formula  symmetry  functional  band gap energy Eg at T = 300 K (r2SCAN) [eV]
SrCa₂O₃ (strontium calcium oxide)  P-3m1  r²SCAN  3.56